First-principles data

According to DFT-r2SCAN, monoclinic Y2ScIr2 (C2/m) has an absorption cross section per unit volume of a small sphere in water from 400 to 700 nm of 14 μm²/μm³ and an absorption cross section per unit volume of a small sphere in water from 700 to 1350 nm of 5.1 μm²/μm³. At the DFT-r2SCAN level, tetragonal HfVAl2 (P4/mmm) shows an average volume per atom of 16.6 Å³ per atom. At the HISS level, a (11-20)-oriented surface of rhombohedral BaAgZn2 (R3m) (11.2 Å thick) shows a workfunction of 3.01 eV. At the r²SCAN+rVV10 shifted to the HSE06 gap level, Cs3HTe (Pm-3m) shows a refractive index in the long-wavelength limit of 2.01, an electronic part of the relative permittivity (ε_el) of 4.05, an index of refraction at 589 nm of 2.14, an Abbe value of 9.9, a direct absorption edge (α = 1 μm⁻¹) of 3.20 eV and a calculated absorption onset relative to the band gap of 0.02 eV. At the DFT-r2SCAN level, the 121Sb Mössbauer spectrum of trigonal La2Pt2SbP (P3m1) shows a δ_IS (Sb, rel. to InSb) of 2.26 mm/s, an antimony nuclear quadrupole coupling e²Qq of 2.78 mm/s, a V_zz(Sb) of -6.35 ×10²¹ V/m² and a quadrupole asymmetry parameter for antimony of 0.00. At the DFT-r2SCAN level, Nb2CoB2 (Immm) shows a 11 component of the elastic stiffness tensor in Voigt notation of 427 GPa, a 12 component of the elastic stiffness tensor in Voigt notation of 149 GPa, a 13 component of the elastic stiffness tensor in Voigt notation of 174 GPa, a 22 component of the elastic stiffness tensor in Voigt notation of 472 GPa, a 23 component of the elastic stiffness tensor in Voigt notation of 141 GPa and a 33 component of the elastic stiffness tensor in Voigt notation of 514 GPa. At the r²SCAN with HSE06 band edges level, a H interstitial defect in trigonal BaCu2GeS4 (P3_121) (remark: further charges may be stable) shows a zero-phonon energy for electron capture at a centre of charge +1 of 1.30 eV and a Franck–Condon relaxation energy on electron trapping by the +1 charge state of 1.12 eV. At the DFT-r2SCAN level, tetragonal CaAu2SnGe (P4/nmm) (remark: metallic, and in good metals electrons carry most of the heat) shows a bulk modulus divided by modulus of rigidity of 4.03, a longitudinal sound velocity of 3.33 km/s, a transverse sound velocity of 1.44 km/s, a mean acoustic wave velocity of 1.62 km/s, a Debye temperature θ_D of 172 K and a minimal lattice thermal conductivity (k_min) of 0.44 W/(m·K). According to r²SCAN+rVV10, C10H8IN3NiO (C2/m) has an E above hull of 279 meV per atom, an atomisation energy per atom of 5.01 eV atom⁻¹, a calculated density of 2.19 g/cm³ and a DFT+SOC formation energy of -0.036 eV atom⁻¹. According to PBEsol+SOC, tetragonal CuAuSn (I4/mmm) has an unscreened plasma energy ħω_pl of 7.0 eV, a Fermi-surface rms of the electron group velocity of 1.04 ×10⁶ m/s, a density of states at the Fermi level for both spins of 0.31 per eV per atom, an EPC constant λ of 0.45, an electron-phonon coupling parameter for transport of 0.48 and a λ_tr-weighted median phonon energy of 7.1 meV. At the DFT-PBEsol level, a Bi-for-Si substitution in chalcopyrite MgSiP2 (I-42d) (substitution level 1/10) (remark: doubtful: the moment doesn't fit the electron count, so bands are partly filled on this k-mesh) shows a total magnetization of the cell of 0.764 μ_B and a highest spin magnetic moment among all atomic sites of 0.073 μ_B. According to DFT-r2SCAN, tetragonal Ca2Pt4GaSn3 (P-4m2) has an occupation n_5d per Pt atom of 9.1, a centroid of the occupied Pt 5d PDOS (E_F = 0) of -3.55 eV, an occupation n_4s per Ga atom of 1.3, a centroid of the occupied Ga 4s PDOS (E_F = 0) of -6.52 eV, an occupation n_4p per Ga atom of 2.3 and a centroid of the occupied Ga 4p PDOS (E_F = 0) of -3.41 eV. At the r²SCAN+U level, monoclinic LiSrTiF6 (Cc) shows an E above hull of 18 meV per atom and a calculated density of 3.43 g/cm³. According to DFT-HSE06, a H-for-O substitution in a-La20Al20O60 (arithmetic mean over sites, Fermi level at E_V, with respect to molecular H2 and molecular O2) (remark: this method failed its lab check; a learned potential made the glass; the carrier often lies away from the defect) has a formation energy for q = 0 of 5.87 eV and a formation energy for q = -1 of 10.34 eV. At the r²SCAN+rVV10 level, La2Pd2O5(111) (P4_2/m) with a MoP2(021) (Cmc2_1) overlayer shows a shortest interatomic distance across the interface of 1.62 angstrom and an interface dipole barrier of 1.06 eV. At the DFT-r2SCAN level, a (100)-oriented surface of orthorhombic Sr7GeN6 (Pbcn) (Sr-terminated, with Sr and N beneath) shows an onset of empty surface states below the bulk CB edge of 1.03 eV and a mean in-plane tensile surface stress of 0.1 N/m. According to DFT-r2SCAN, a H interstitial defect in hexagonal Gd2PdAl3 (P6_3/mmc) has a binding energy of an extra hydrogen atom to the host lattice of -0.07 eV, a ΔV on adding one H atom of 3.6 Å^3 and a Δμ_tot of the cell upon incorporation of a single H atom of 0.45 μ_B. At the SevenNet-l3i5 (machine-learned potential) level, rhombohedral In5Te2Se2S (R3m) shows a B_0 of 35 GPa. According to DFT-HSE06, Ba2LaSbO6 (C2/m) has a calculated band-gap energy of 5.80 eV. At the DFT-r2SCAN level, zinc-blende AlP (F-43m) shows a B_0 of 90 GPa. Experimentally, AlP (F-43m) has a bulk modulus of 95 GPa. According to DFT-r2SCAN, AlSiCN (P3m1) (temperature: 300, grain: 20) has a κ_L along the highest-κ direction at 300 K (r2SCAN, BTE) of 333.97 W/(m·K), a r2SCAN-BTE orientationally averaged lattice thermal conductivity at 300 K in the isotopically pure limit of 308.68 W/(m·K), a relative weight of four-phonon processes in the scattering of heat-conducting phonons at 300 K (r2SCAN Boltzmann transport) of 1.6 %, a Λ at κ_cum/κ_L = 0.5 (r2SCAN phonon BTE, 300 K) of 452.2 nm, an a-axis lattice thermal conductivity at 300 K (r2SCAN, phonon BTE) of 333.97 W/(m·K) and a lattice thermal conductivity along the b axis at 300 K (BTE, r2SCAN) of 333.97 W/(m·K). According to DFT-r2SCAN, monoclinic Zr2TiNi3PdAs4 (Pm) has a Zr 4d partial density of states at the Fermi level per eV per Zr atom of 0.24, a Ti 3d partial density of states at the Fermi level per eV per Ti atom of 0.46, a Ni 3d partial density of states at the Fermi level per eV per Ni atom of 0.18, a Pd 4d partial density of states at the Fermi level per eV per Pd atom of 0.077, an As 4s partial density of states at the Fermi level per eV per As atom of 0.004 and an As 4p partial density of states at the Fermi level per eV per As atom of 0.064. At the DFT-r2SCAN level, tetragonal Ca5Pt2Sn (I4/mcm) shows an unscreened Drude plasma frequency ħω_p of 2.30 eV, a lowest unscreened intraband plasma energy over electric-field directions of 1.98 eV, a ħω of the lowest plasmon of 10.89 eV, a localized surface plasmon resonance quality factor −ε_1/ε_2 at 633 nm of 0.09, a total solar absorptance of an opaque surface of 50 % and a VLT (10 nm film) of 34 %. At the r²SCAN with HSE06 band edges level, the InP(001)/Sn interface (remark: this method failed a lab check: a barrier's change between two contacts on one III–V crystal; this method failed a lab check: a barrier's change between two nitrides or other such compounds on Si or Ge) shows an n-type Schottky barrier height of 0.27 eV and a p-type Schottky barrier height of 1.07 eV. Measurements on Sn on InP find a Schottky barrier for electrons of 0.35 eV (300 K, n-type, highest reported value). According to DFT-r2SCAN, Fr8Au5S (I-4) has a ΔH_f of -0.45 eV atom⁻¹. According to DFT-r2SCAN, a neutral O vacancy (4-fold site) in CdSnWO6 (P42nm) (36-atom cell, from the pure elements) has a formation energy E_f of 3.94 eV. At the BEEF-vdW level, ScCa2TaO6 (Fm-3m) shows a c11 of 317.4 GPa, a c12 of 76.15 GPa and a c44 of -154.6 GPa. At the SG4 level, a (110)-oriented surface of half-Heusler TaIrGe (10.5 Å thick) shows a workfunction of 4.38 eV. According to DFT-r2SCAN, amorphous Zr31Cu27Mo26N16 (remark: a learned potential made the glass) has a harmonic vibrational heat capacity per unit mass at 500 K of 0.330 J g⁻¹ K⁻¹ and a harmonic vibrational heat capacity per unit mass at 600 K of 0.334 J g⁻¹ K⁻¹. At the r²SCAN+rVV10 level, monoclinic Ag2Br4Cl (C2/m) shows an interband ε_2 at 3 eV of 1.8 and an interband ε_2 at 5 eV of 1.4. According to DFT-PBEsol, tetragonal Cu2GaBTe4 (I-4) (remark: doubtful) has a static relative permittivity of 14.4. According to HSE06+BSE, cubic Na3SeO4F (P-43m) has a lowest direct exciton binding energy of 2.627 eV, a lowest optically allowed excitonic transition energy of 5.047 eV and a real part of the complex refractive index at 589 nm with excitonic effects of 1.628.